Computed values

Compound & Space group & measured & Functional & Remark & Result \\
\hline
trigonal CaYPd2As2 & P-3m1, trigonal & - & PBEsol & - & density 6.722 g/cc; average nearest-neighbor distance 2.668 angstrom; a-axis length 4.227 angstrom; cell parameter along the c axis 7.850 angstrom; mean bond length between the Y site and its 12 nearest neighbours 3.087 angstrom \\
tetragonal La2Pt4ZnSb3 & P-4m2, tetragonal & - & r2SCAN & - & density 11.3 g/cc \\
GeTe2 & P-3m1 & - & r2SCAN+rVV10 & - & density 6.69 g/cc; signed distance to the hull of all other phases (positive above) 98 meV/atom; E_coh per atom 2.97 eV atom⁻¹; N(E_F) 0.50 per eV per atom \\
triclinic KNa2CuAgAuAs2 & P-1, triclinic & - & r2SCAN & - & density 5.52 g/cc; signed distance to the hull of all other phases (positive above) -7 meV/atom; E_coh per atom 2.83 eV atom⁻¹ \\
tetragonal V4N3 & I4/mmm, tetragonal & - & r2SCAN & - & density 6.16 g/cc \\
orthorhombic SrCuTe2 & Cmcm, orthorhombic & - & r2SCAN & - & density 5.198 g/cc; average nearest-neighbor distance 2.738 angstrom; a-axis length 4.557 angstrom; unit-cell parameter b 22.02 angstrom; cell parameter along the c axis 5.174 angstrom; average distance from the Te site to the atoms in its nearest-neighbour shell 2.583 angstrom \\
rhombohedral W2CoIr3 & R-3m, rhombohedral & - & PBEsol & not the ground state & density 19.43 g/cc; average nearest-neighbor distance 2.539 angstrom; a-axis length 5.080 angstrom; cell parameter along the c axis 11.51 angstrom; mean bond length between the W site and its 16 nearest neighbours 2.937 angstrom \\
glassy Al0.44Ge0.29Si0.21B0.06O1.75 & - & - & r2SCAN+rVV10 & a learned potential made the glass & density 3.128 g/cc; Young's modulus 77.102 GPa; mean cation coordination number 4.153; average nearest-neighbor bond length 1.733 angstrom; E_form -2.597 eV atom⁻¹ \\
RhAsSe & P21 & RhAsSe (pyrite type, Pa-3): density 8.16 g/cm³ (298 K, X-ray density) & r2SCAN+rVV10 & - & density 8.10 g/cc; signed distance to the hull of all other phases (positive above) 19 meV/atom; E_coh per atom 4.52 eV atom⁻¹ \\
orthorhombic Sn2SbS2I3 & Cmc2_1, orthorhombic & Sn2SbS2I3 (orthorhombic, Cmcm): density 5.44 g/cm³ (X-ray density) & r2SCAN+rVV10 & - & density 5.17 g/cc; signed distance to the hull of all other phases (positive above) 55 meV/atom; E_coh per atom 2.95 eV atom⁻¹ \\
rhombohedral Ba3Sc8In3S16 & R-3m, rhombohedral & - & r2SCAN+rVV10 & - & density 3.77 g/cc; signed distance to the hull of all other phases (positive above) 111 meV/atom; E_coh per atom 5.20 eV atom⁻¹; N(E_F) 0.16 per eV per atom \\
cubic Ti6In2C & Fm-3m, cubic & - & r2SCAN & - & density 5.87 g/cc \\